Computed values

| Formula | Symmetry | Method | Remark | Result |
|---|---|---|---|---|
| intermetallic MoFeNiRh | I-4m2 | r²SCAN | - | bare plasma frequency ω_pl 4.48 eV; rms electron group velocity at E_F 4.14 ×10⁵ m/s; ρ_0λ product 11.3 ×10⁻¹⁶ Ω m²; minimum plasma frequency 4.07 eV; largest principal plasma frequency 4.67 eV; electrical resistivity times electron mean free path (ρ·λ) for transport along the best axis 10.6 ×10⁻¹⁶ Ω m² |
| Fe2Ni5Cu | P4/mmm | r²SCAN | - | density 8.86 g/cm3; decomposition energy (negative if stable) 39 meV/atom; atomization energy per atom 4.63 eV/atom; N(E_F) 0.54 per eV per atom |
| a-TiO1.22N0.52/Si | - | dielectric-dependent PBE0 | a learned potential made the glass; this method failed its lab check | calculated energy gap of the insulator 3.087 eV |
| rhombohedral PdCoO2(01-12) on top of orthorhombic LaYO3(100), fit 2 | - | r²SCAN+rVV10 | - | minimum distance across the interface d_min 1.92 Å; potential step due to the interface dipole 0.702 eV |
| ScP3O9 (scandium metaphosphate) | Cc | an independent-particle absorption spectrum (r²SCAN, shifted to HSE06's gap) | - | calculated absorption onset relative to the band gap 0.05 eV; Δn(589 nm) 0.017; refractive index n (λ = 589 nm) 1.60 |
| ZnSnO2 | I4mm | GGA-PBEsol | - | cell volume per atom 15.9 A^3/atom |
| PmO(OH) | P21/m | r²SCAN | - | d_NN(O–H) 0.96 Å; d_NN(Pm–O) 2.34 Å |
| intermetallic Ti2Pt | I4/mmm | r²SCAN | - | density of electronic states g(E) within roughly 0.2 eV on either side of the Fermi level 0.535 states/eV per atom; ⟨v_F⟩ 5.234 10⁵ m/s; G_H 79.30 GPa; modulus of elasticity (Hill average) 206.5 GPa; second-order elastic constant C11 265.5 GPa; second-order elastic constant C12 133.3 GPa |